[HISS+SOC] Hf2CoZnGe2 [P3m1, trigonal]: calculated energy band gap = 0.00 eV
[HSE] Li2TlInCl6 [R-3, rhombohedral]: calculated minimum vertical gap between the valence and conduction bands = 4.59 eV, calculated fundamental gap including spin–orbit effects = 4.44 eV, calculated direct band gap with SOC = 4.51 eV
[Boltzmann equation in PET-OMat, on a structure that the potential relaxed and DFT didn't] copper(II) iodate [P2_1, monoclinic], temperature: 300 (remark: without scattering by spins): orientationally averaged κph at T = 300 K from the BTE with MLIP force constants = 1.24 W/m-K, maximum directional lattice thermal conductivity κ_lat at T = 300 K (BTE with MLIP force constants) = 1.68 W/m-K, κL along the lowest-κ direction at 300 K (MLIP, BTE) = 0.96 W/m-K, max-to-min anisotropy ratio of the phonon thermal conductivity at 300 K from BTE calculations with a machine-learned force field = 1.75, orientation-averaged phonon thermal conductivity at 300 K excluding phonon-isotope scattering (BTE with MLIP force constants) = 1.25 W/m-K, phonon thermal conductivity along a at 300 K from the BTE with MLIP force constants = 1.42 W/m-K
[CAM-B3LYP] NaAlTiSe4 [I-4, tetragonal]: optical absorption threshold at 10 per micron = 5.617 eV, reflectivity R(λ = 589 nm) = 11.57 %, 589 nm refractive index = 2.031, Im(ñ) at 589 nm = 0.000, 193 nm refractive index = 2.882, Im(ñ) at 193 nm = 1.016
[r²SCAN] ScPdPtAl [F-43m, cubic]: g(EF) = 0.44 per eV per atom
[r²SCAN] LiAcPuO6 [P312]: nearest-neighbour Pu–O distance = 1.95 angstrom, nearest-neighbour Li–O distance = 2.11 angstrom, nearest-neighbour Ac–O distance = 2.52 angstrom
[HSE12s] Al4Se3S2 [C2/m, monoclinic]: calculated energy band gap = 0.00 eV
[r²SCAN] CaY2Ag3 [P-3m1, trigonal]: energy width ΔE of the hyperbolic window = 0.00 eV, average interband ε₂ between 800 and 2500 nm = 22
[r²SCAN+rVV10] C14H16CuN8O10 [P-1]: electric field gradient Vzz at Cu = -14.6 ×10²¹ V/m², EFG asymmetry (Cu) = 0.13, Cu quadrupolar coupling constant CQ (absolute value) = 77.6 MHz, frequency of the uppermost Cu NQR line = 38.9 MHz
[r²SCAN] amorphous Ga2O3, P on Ga's site, mean over sites, Fermi level at the valence band's top, against black P and α-Ga (remark: the same calculation in HSE06 failed its lab check; a learned potential made the glass): E_f (q = +2) = -3.66 eV, E_f (q = 0) = 1.53 eV, E_f (q = -1) = 5.45 eV
[r²SCAN + spin-orbit coupling] YScTeO6 [P-31c, trigonal], electron carriers: maximum PF/τ at 300 K = 17 ×10¹⁰ W/(m K² s), maximum PF/τ at 600 K = 35 ×10¹⁰ W/(m K² s), maximum PF/τ at 900 K = 42 ×10¹⁰ W/(m K² s)
[HSE] alpha-quartz germania [P3_121, trigonal], vacancy-F pair (V_O–F_O): net spin moment at charge +1 = 0 μ_B, net spin moment at charge -1 = 0 μ_B